Computed values

Nd3Au3Bi4 (#220), T = 600 K
functional: r2SCAN+rVV10
frequency below which heat is carried in 100 nm grains (50%): 28 cm-1
frequency below which heat is carried in 100 nm grains (90%): 70 cm-1

BiSbCl (#12)
functional: r2SCAN shifted to the HSE06 gap + spin-orbit coupling
calculated onset above band gap: 0.08 eV
onset of direct absorption at 10 per μm: 1.26 eV
direct absorption at 589 nm: 32 per μm
efficiency of an ideal solar cell 0.5 μm thick by direct absorption: 17.3 %

Cs2LiAmAt6 (#225)
functional: r2SCAN+rVV10
net magnetic moment: 0.0 μB per atom

Y2CrNiSi2C (Cm)
functional: r2SCAN
elastic constant (C11): 250 GPa
elastic constant (C12): 63.3 GPa
elastic constant (C13): 56.4 GPa
elastic constant (C22): 238 GPa
elastic constant (C23): 94.0 GPa
elastic constant (C33): 208 GPa

wurtzite CuI (P63mc)
functional: r2SCAN+rVV10
distance to the next valence band: 0.00 eV

Ba3Hf2S7 (#139)
functional: HSE06 + spin-orbit coupling
undoped conductivity over relaxation time (900 K): 0.0013 ×10¹⁸ per Ω m s

a-In31.2Hf7.3O61.5
functional: r2SCAN
remark: a learned potential made the glass
static dielectric constant: 16.503

Rb4MnS4 (#137)
functional: r2SCAN+rVV10
states at the Fermi level per eV per atom of its element (Mn 3d): 0.37
states at the Fermi level per eV per atom of its element (S 3p): 0.16